K2Pb2O3 [I213], electrons as charge carriers by r2SCAN with spin–orbit coupling => highest power factor over relaxation time (300 K) 3.1 ×10¹⁰ W/(m K² s), highest power factor over relaxation time (600 K) 11 ×10¹⁰ W/(m K² s), highest power factor over relaxation time (900 K) 21 ×10¹⁰ W/(m K² s)
GaAlS3 [Cc], electrons as charge carriers by HSE06 with spin–orbit coupling => highest power factor over relaxation time (300 K) 18 ×10¹⁰ W/(m K² s), highest power factor over relaxation time (600 K) 36 ×10¹⁰ W/(m K² s), highest power factor over relaxation time (900 K) 52 ×10¹⁰ W/(m K² s)
scandium(III) iodide [R-3], holes by HSE06 with spin–orbit coupling => highest power factor over relaxation time (300 K) 7.9 ×10¹⁰ W/(m K² s), highest power factor over relaxation time (600 K) 20 ×10¹⁰ W/(m K² s), highest power factor over relaxation time (900 K) 29 ×10¹⁰ W/(m K² s)
Nd4O4Se3 [Amm2], holes by r2SCAN with spin–orbit coupling => highest power factor over relaxation time (300 K) 48 ×10¹⁰ W/(m K² s), highest power factor over relaxation time (600 K) 85 ×10¹⁰ W/(m K² s), highest power factor over relaxation time (900 K) 100 ×10¹⁰ W/(m K² s)
SnGeO3 [P21/c], electrons by HSE06 with spin–orbit coupling => highest power factor over relaxation time (300 K) 3.3 ×10¹⁰ W/(m K² s), highest power factor over relaxation time (600 K) 9.3 ×10¹⁰ W/(m K² s), highest power factor over relaxation time (900 K) 17 ×10¹⁰ W/(m K² s)
Sr2Ca2Bi2S [I4/mmm], electrons as charge carriers by r2SCAN with spin–orbit coupling (remark: The undoped crystal's own electrons and holes change the coefficient by 10 μV/K or more up to 10¹⁸ per cm³ at 900 K, and the second set's often at heavier doping and lower temperature too. Those values hang on the gap, and on giving electrons and holes the same relaxation time. r2SCAN usually makes a gap too narrow) => highest power factor over relaxation time (300 K) 5.7 ×10¹⁰ W/(m K² s), highest power factor over relaxation time (600 K) 18 ×10¹⁰ W/(m K² s), highest power factor over relaxation time (900 K) 33 ×10¹⁰ W/(m K² s)
gamma-phosphorus(V) nitride [Imm2], electrons as charge carriers by r2SCAN with spin–orbit coupling => highest power factor over relaxation time (300 K) 13 ×10¹⁰ W/(m K² s), highest power factor over relaxation time (600 K) 24 ×10¹⁰ W/(m K² s), highest power factor over relaxation time (900 K) 34 ×10¹⁰ W/(m K² s)
Zn5Te4S [Imm2], electrons by HSE06 with spin–orbit coupling => highest power factor over relaxation time (with a coefficient of at least 100 microvolt per K, 300 K) 1.5 ×10¹⁰ W/(m K² s), highest power factor over relaxation time (with a coefficient of at least 100 microvolt per K, 600 K) 4.1 ×10¹⁰ W/(m K² s), highest power factor over relaxation time (with a coefficient of at least 100 microvolt per K, 900 K) 11 ×10¹⁰ W/(m K² s)
yttrium(III) nitride [P63/mmc], holes by HSE06 with spin–orbit coupling => highest power factor over relaxation time (300 K) 6.6 ×10¹⁰ W/(m K² s), highest power factor over relaxation time (600 K) 24 ×10¹⁰ W/(m K² s), highest power factor over relaxation time (900 K) 48 ×10¹⁰ W/(m K² s)
AgHg2AlSe4 [I-42m], holes by HSE06 with spin–orbit coupling => highest power factor over relaxation time (with a coefficient of at least 100 microvolt per K, 300 K) 13 ×10¹⁰ W/(m K² s)
CaIr2P2 [P3221], holes by HSE06 with spin–orbit coupling => highest power factor over relaxation time (300 K) 16 ×10¹⁰ W/(m K² s), highest power factor over relaxation time (600 K) 30 ×10¹⁰ W/(m K² s), highest power factor over relaxation time (900 K) 38 ×10¹⁰ W/(m K² s)
AISe [R-3m], electrons as charge carriers by HSE06 with spin–orbit coupling => highest power factor over relaxation time (300 K) 12 ×10¹⁰ W/(m K² s), highest power factor over relaxation time (600 K) 23 ×10¹⁰ W/(m K² s), highest power factor over relaxation time (900 K) 33 ×10¹⁰ W/(m K² s)
PtIn6Ga2O8 [Fm-3m], electrons as charge carriers by HSE06 with spin–orbit coupling => highest power factor over relaxation time (300 K) 1.6 ×10¹⁰ W/(m K² s), highest power factor over relaxation time (600 K) 4.5 ×10¹⁰ W/(m K² s), highest power factor over relaxation time (900 K) 8.2 ×10¹⁰ W/(m K² s)
NaGe3P3 [Pmc21], holes by r2SCAN with spin–orbit coupling => highest power factor over relaxation time (300 K) 13 ×10¹⁰ W/(m K² s), highest power factor over relaxation time (600 K) 23 ×10¹⁰ W/(m K² s), highest power factor over relaxation time (900 K) 29 ×10¹⁰ W/(m K² s)
monoclinic indium orthovanadate [C2/m], electrons as charge carriers by r2SCAN with spin–orbit coupling => highest power factor over relaxation time (300 K) 8.6 ×10¹⁰ W/(m K² s), highest power factor over relaxation time (600 K) 9.8 ×10¹⁰ W/(m K² s), highest power factor over relaxation time (900 K) 9.5 ×10¹⁰ W/(m K² s)
Pb3Zr2TiO9 [Cm], holes by HSE06 with spin–orbit coupling => highest power factor over relaxation time (with a coefficient of at least 100 microvolt per K, 600 K) 19 ×10¹⁰ W/(m K² s)
BaSr2MgSi2O8 [P-3m1], electrons as charge carriers by HSE06 with spin–orbit coupling => highest power factor over relaxation time (with a coefficient of at least 100 microvolt per K, 900 K) 15 ×10¹⁰ W/(m K² s)
GaS [R-3m], electrons by HSE06 with spin–orbit coupling => highest power factor over relaxation time (300 K) 14 ×10¹⁰ W/(m K² s), highest power factor over relaxation time (600 K) 40 ×10¹⁰ W/(m K² s), highest power factor over relaxation time (900 K) 78 ×10¹⁰ W/(m K² s)
lanthanum(III) hydride [Fm-3m], holes by HSE06 with spin–orbit coupling => highest power factor over relaxation time (300 K) 2.2 ×10¹⁰ W/(m K² s), highest power factor over relaxation time (600 K) 5.9 ×10¹⁰ W/(m K² s), highest power factor over relaxation time (900 K) 10 ×10¹⁰ W/(m K² s)
MgHg2Cd2Se5 [I-4m2], electrons as charge carriers by r2SCAN with spin–orbit coupling (remark: The undoped crystal's own electrons and holes change the coefficient by 10 μV/K or more up to 10¹⁸ per cm³ at 900 K, and the second set's often at heavier doping and lower temperature too. Those values hang on the gap, and on giving electrons and holes the same relaxation time. r2SCAN usually makes a gap too narrow. HSE06 gives these bands a gap of 0.87 eV) => highest power factor over relaxation time (300 K) 1.0 ×10¹⁰ W/(m K² s), highest power factor over relaxation time (600 K) 2.8 ×10¹⁰ W/(m K² s), highest power factor over relaxation time (900 K) 5.0 ×10¹⁰ W/(m K² s)
Ca2MgMoN4 [Pmn21], holes by r2SCAN with spin–orbit coupling => highest power factor over relaxation time (300 K) 7.4 ×10¹⁰ W/(m K² s), highest power factor over relaxation time (600 K) 16 ×10¹⁰ W/(m K² s), highest power factor over relaxation time (900 K) 19 ×10¹⁰ W/(m K² s)
GeSiS3 [P21/c], electrons as charge carriers by HSE06 with spin–orbit coupling => highest power factor over relaxation time (300 K) 3.1 ×10¹⁰ W/(m K² s), highest power factor over relaxation time (600 K) 8.7 ×10¹⁰ W/(m K² s), highest power factor over relaxation time (900 K) 14 ×10¹⁰ W/(m K² s)
NbSiAs [P4/nmm], holes by r2SCAN with spin–orbit coupling (remark: The undoped crystal's own electrons and holes change the coefficient by 10 μV/K or more up to 10²¹ per cm³ at 300 K, up to 10²¹ at 600 K and up to 10²¹ at 900 K, and the second set's often at heavier doping and lower temperature too. Those values, of which some even have their sign reversed, hang on the overlap, and on giving electrons and holes the same relaxation time. r2SCAN can close a real gap. HSE06 gives these bands no gap) => highest power factor over relaxation time (300 K) 3.1 ×10¹⁰ W/(m K² s), highest power factor over relaxation time (600 K) 3.1 ×10¹⁰ W/(m K² s), highest power factor over relaxation time (900 K) 1.7 ×10¹⁰ W/(m K² s)
triclinic hilgardite (Ca2B5O9Cl·H2O) [P1], electrons as charge carriers by HSE06 with spin–orbit coupling => highest power factor over relaxation time (300 K) 3.2 ×10¹⁰ W/(m K² s), highest power factor over relaxation time (600 K) 8.5 ×10¹⁰ W/(m K² s), highest power factor over relaxation time (900 K) 15 ×10¹⁰ W/(m K² s)